Calculated properties

Task: estimate the r2SCAN result for SrMg5Si2 (Immm).
Answer: mean atomic volume 23.0 Å^3/atom